DFT results

- Cu2SiCl6 (R3, rhombohedral): r2SCAN+D3(BJ) unit-cell volume (hexagonal axes, Z = 3) 552.2 Å³
- Cu3TaTe2S2 (Cmm2, orthorhombic): r²SCAN unit-cell volume 376.5 Å³, number of atoms in the cell 16